First-principles data

orthorhombic Y4GaGeN in Cmcm, no. 63 by DFT-r2SCAN → field gradient Vzz (Ga) -3.31 ×10²¹ V/m², field gradient's asymmetry (Ga) 0.04, quadrupole coupling size (Ga) 13.7 MHz, highest NQR line (Ga) 6.85 MHz, field gradient Vzz (Ge) -5.73 ×10²¹ V/m², field gradient's asymmetry (Ge) 0.01